Calculated properties

formula	symmetry	system	functional	remark	result
Zr$_{4}$Ru$_{7}$As$_{6}$	Im$\bar{3}$m	-	r2SCAN	-	magnitude of e²qQ/h at the As site 13.8 MHz; maximum arsenic nuclear quadrupole resonance (NQR) frequency 6.88 MHz
NbAs(001) on YB$_{12}$(100)	-	-	r2SCAN+rVV10	-	shortest interfacial contact distance 2.15 Å; Φ(NbAs) − Φ(YB$_{12}$) -0.78 eV
LaNi$_{2}$SbP	P4/nmm	-	r2SCAN	-	ε$_{2}$ at 3 eV excluding the intraband (Drude) term 9.9; ε$_{2}$ at 5 eV excluding the intraband (Drude) term 9.0
SrHg$_{2}$O$_{2}$Cl$_{2}$	P2$_{1}$/c	at 300 K	r2SCAN	-	median heat-carrier MFP 23 nm; median group velocity v$_{g}$ of the heat carriers 1.5 km/s; median phonon scattering time for heat-carrying modes 14 ps
K$_{2}$LiCuCl$_{6}$	P2$_{1}$/c	-	HSE06	-	computed minimum direct band gap 1.50 eV; computed band gap with SOC 1.48 eV
BaAg$_{7}$Al$_{5}$	Imm2	-	r2SCAN	-	Ba 5d partial density of states at the Fermi level per eV per Ba atom 0.60; Ag 4d partial density of states at the Fermi level per eV per Ag atom 0.043; Al 3p partial density of states at the Fermi level per eV per Al atom 0.27
Mg$_{3}$Rh$_{2}$ZnIn$_{3}$	P$\bar{6}$2m	-	r2SCAN	-	wavelength at the reflectance minimum 520 nm; reflectivity at the dip 53 %
Cs5NaBi2	P63/mmc	-	r2SCAN+rVV10	-	formation enthalpy -0.49 eV per atom
BaPdCr$_{2}$O$_{8}$	P$\bar{3}$	Ba 3d5/2 photoelectron line	HSE06	-	VBM-referenced binding energy (BE) 774.56 eV
Mo$_{3}$VSe$_{4}$Te$_{4}$	Pm	-	rMS-RPBEl	-	density of states N(E) averaged over approximately E$_{F}$ ± 0.4 eV 0.371 states/eV per atom
ZnCdHg$_{2}$Te$_{4}$	P$\bar{4}$2m	-	HSE06	doubtful: it includes the strain energy of another functional's geometry	mixing energy relative to ZnHg$_{3}$Te$_{4}$ and ZnCd$_{3}$Te$_{4}$ in the P$\bar{4}$3m structure 0.745 meV atom⁻¹
Ba$_{7}$Sn$_{3}$O$_{2}$	Cmmm	-	r2SCAN	-	electric field gradient V$_{zz}$ at O -1.81 ×10²¹ V/m²; asymmetry parameter η of the O EFG tensor 0.53; magnitude of e²qQ/h at the O site 1.12 MHz; maximum oxygen nuclear quadrupole resonance (NQR) frequency 0.319 MHz
Ag$_{2}$HgSiTe$_{2}$Se$_{2}$	Fmm2	-	r2SCAN+rVV10	-	elastic tensor component C$_{11}$ 58.6 GPa; elastic tensor component C$_{12}$ 32.4 GPa; elastic tensor component C$_{13}$ 44.0 GPa; elastic tensor component C$_{22}$ 87.8 GPa; elastic tensor component C$_{23}$ 45.8 GPa; elastic tensor component C$_{33}$ 60.6 GPa
KBaPdF6	Cm	-	r2SCAN	-	average electron effective mass 5.10 m0
FrSmO$_{2}$	R$\bar{3}$m	-	r2SCAN shifted to the HSE06 gap	-	ordinary-ray index of refraction at a wavelength of 589 nm 2.04; refractive index n in the crystallographic c direction at λ = 589 nm 1.96
Sr$_{2}$Mg$_{2}$As$_{3}$	C2/m	electrons in the conduction band	r2SCAN + SOC	The undoped crystal's own electrons and holes change the coefficient by 10 μV/K or more up to 10¹⁸ per cm³ at 600 K and up to 10¹⁹ at 900 K, and the second set's often at heavier doping and lower temperature too. Those values hang on the gap, and on giving electrons and holes the same relaxation time. r2SCAN usually makes a gap too narrow. HSE06 gives these bands a gap of 1.00 eV	thermopower at 600 K for a doping level of 1e+18 cm⁻³ -562 μV/K; thermopower at 600 K for a doping level of 1e+19 cm⁻³ -384 μV/K; thermopower at 600 K for a doping level of 1e+20 cm⁻³ -188 μV/K
thortveitite-type In$_{2}$Si$_{2}$O$_{7}$	-	-1% uniaxial strain along [001]	PBEsol	-	E$_{strain}$ 0.653 meV atom⁻¹; uniaxial stress (tension positive) -1.424 GPa
α-Al$_{2}$O$_{3}$	-	germanium–magnesium defect pair (Ge$_{\mathrm{Al}}$–Mg$_{\mathrm{Al}}$)	HSE06	some electrons of Ge_Al–Mg_Al(-3) may be the host's own; some electrons of Ge_Al–Mg_Al(-4) may be the host's own	(3-/4-) defect level above the top of the valence band 8.09 eV; (3-/4-) defect level below the bottom of the conduction band 0.02 eV
NbCoAuZn	P4mm	-	r2SCAN	-	real part ε$_{1}$ of the complex permittivity for 633 nm light -2.6; imaginary part of the dielectric function at 633 nm 20
CaN	C2/m	(3 1 $\bar{1}$) surface plane, top layer Ca, then CaN$_{2}$	r2SCAN	-	surface energy per unit area 0.65 J m-2
AlSe	R3m	temperature: 300, grain: 20, mass of: Al, mass: 171.7	Boltzmann equation in r2SCAN+rVV10, with Al's mass set to 171.7	-	orientation-averaged phonon thermal conductivity at 300 K from the Boltzmann transport equation using r²SCAN and a modified mass for one element 14.70 W/(m K); maximum directional κ$_{L}$ at 300 K from the r2SCAN phonon Boltzmann transport equation with one element's mass modified 21.33 W/(m K); r2SCAN BTE phonon thermal conductivity κ$_{ph}$ in the direction of poorest heat conduction at 300 K, with one element assigned a different mass 1.43 W/(m K); κ$_{L}$,max/κ$_{L}$,min at 300 K (r²SCAN, BTE, mass of one element modified) 14.90; mean phonon thermal conductivity of the isotopically pure crystal at 300 K from the Boltzmann transport equation in r2SCAN, with the mass of one element altered 14.96 W/(m K); mean fractional linewidth ⟨Γ/ω⟩ at T = 300 K from the phonon BTE (r2SCAN, one element assigned a different mass) 0.48 %
Cr$_{2}$Ga	I4/mmm	-	PET-OMat-S (machine-learned potential)	-	K$_{0}$ 131 GPa
AgSc(SeO$_{4}$)$_{2}$	C2/m	electrons in the conduction band	r2SCAN + SOC	-	maximum power factor per unit relaxation time (PF/τ) for Seebeck magnitudes ≥ 100 μV/K at 300 K 6.8 ×10¹⁰ W/(m K² s)
Ca(OH)Cl·4H2O	P-1	-	r2SCAN+rVV10	-	in-plane effective electron mass m*$_{e}$,∥ 0.49 m0; density-of-states mass of conduction electrons 0.51 m0; CB effective density of states at 300 K 9.1e+18 cm⁻³; energy difference between the first and second conduction bands 2.08 eV; hole effective mass 5.8 m0; hole mass m$_{h}$ along the layers 3.9 m0
SrY$_{4}$Se$_{6}$	Cmcm	-	r2SCAN+rVV10	-	plasma frequency 2.64 eV; Fermi velocity v$_{F}$ (rms) 4.85 ×10⁵ m/s; ρ·λ 36.3 ×10⁻¹⁶ Ω m²; lowest plasma frequency ω$_{p}$ 0.57 eV; maximum plasma energy ħω_p 3.23 eV; resistivity × MFP along the best axis 24.7 ×10⁻¹⁶ Ω m²
BaSrAl$_{4}$Ge$_{4}$	Cmmm	+4.5% shear strain between [100] and [001]	MS1	-	density of states N(E) averaged over approximately E$_{F}$ ± 0.2 eV 0.191 states/eV per atom
glassy Sn$_{0.71}$Hf$_{0.29}$O$_{2}$	-	-	r2SCAN	a learned potential made the glass	static dielectric constant ε$_{0}$ 16.045
Cd$_{2}$OSe	I$\bar{4}$2d	-	r2SCAN	-	formation energy relative to the convex hull 84 meV atom⁻¹; E$_{coh}$ 2.80 eV per atom; ρ 6.16 g/cc
Cs$_{2}$CdPdCl$_{6}$	I4/mmm	-	r2SCAN	-	r2SCAN gap without SOC 0.73 eV
cristobalite-type BAsO$_{4}$	-	substitutional iron on the arsenic site, in the growth that favours it most	r2SCAN with HSE06 band edges	further charges may be stable	defect formation energy ΔH$_{D}$,q (q = 0, E$_{F}$ = E$_{V}$) 3.10 eV; defect formation energy ΔH$_{D}$,q (q = -1, E$_{F}$ = E$_{V}$) 6.28 eV; defect formation energy ΔH$_{D}$,q (q = -2, E$_{F}$ = E$_{V}$) 10.81 eV
Mg$_{3}$Cu$_{2}$	P$\bar{3}$m1	-	r2SCAN	-	Cu 3d orbital occupancy per atom 9.9; band center ε_3d − E$_{F}$ of occupied Cu states -3.14 eV
La2ScAlO6	P21/c	-	r2SCAN	-	ρ 6.12 g/cc; decomposition energy ΔE$_{d}$ (compound minus competing phases) 17 meV atom⁻¹; E$_{coh}$ 6.96 eV per atom